Computed values

| Formula | Symmetry | System | Theory | Remark | Result |
|---|---|---|---|---|---|
| Bi$_{12}$GeO$_{20}$ | No. 197 | F-on-O substitution, site 8c at 0.3 0.3 0.3 | HSE06 | - | (-/+) defect level above the top of the valence band 3.37 eV; (-/+) defect level below the bottom of the conduction band 0.25 eV |
| SrB$_2$S$_4$ | No. 14 | Li-on-Sr substitution | DD-RSH-CAM | further charges may be stable | acceptor ionization energy (-/0) 0.59 eV; (-/0) defect level below the bottom of the conduction band 3.90 eV |
| Ba$_2$Mg(BO$_3$)$_2$ | No. 166 | N-on-O substitution | DD-RSH-CAM | - | (0/+) defect level above the top of the valence band 2.15 eV; donor ionization energy (0/+) 6.32 eV; acceptor ionization energy (-/0) 4.22 eV; (-/0) defect level below the bottom of the conduction band 4.24 eV |
| TmMoO$_4$F | No. 12 | F-site vacancy | r2SCAN with HSE06 band edges | further charges may be stable; 4f levels left out | (0/+) defect level above the top of the valence band 3.56 eV; donor ionization energy (0/+) 1.65 eV |